formula; space group; system; method; remark; result
LiAl(PO4)(OH); P-1, No. 2; T/K = 300; r2SCAN; -; "Λ_median of heat-carrying phonons 36 nm; median group velocity of heat-carrying phonons 4.7 km s⁻¹; median lifetime of heat-carrying phonons 7.4 ps"
double perovskite Sr2InNbO6; P2_1/c, No. 14; -; r2SCAN0; -; computed Eg (direct) 6.67 eV
Ga2TeSe4; I4/m; at 300 K; r2SCAN+rVV10; -; "lattice thermal conductivity along the a axis 3.8 W/(m K); lattice thermal conductivity along the b axis 3.8 W/(m K); κ_lat (c axis) 6.5 W/(m K)"
Rb4LaCe3S8; R-3m, No. 166; -; r2SCAN+rVV10; -; volume 29.8 Å³/atom
LaSc0.75Pd0.25O3; Pnma, No. 62; randomly mixed alloy; r2SCAN; -; "energy of mixing 12.1 meV per atom; interaction parameter Ω 0.322 eV per shared site; net spin moment ms 0.02 μ_B/atom; mass density 6.19 g/cm^3; volume expansion relative to Vegard's rule 0.1 %"
BaSrZn2O2Se2; P3m1; F on O's site, site 1c at 2/3 1/3 0.45; r2SCAN with HSE06 band edges; further charges may be stable; "number of unpaired spins in charge state +1 0.00; number of unpaired spins in charge state 0 1"
Ta2MnCo9; P4/mmm, No. 123; -; r2SCAN; -; volume 11.9 Å³/atom
Zr4FeNiAs2; Pm; -; MACE-MPA-0 (machine-learned potential); -; wavenumber of the lowest-lying optical phonon at the Brillouin zone centre (negative if imaginary) 85.29 cm-1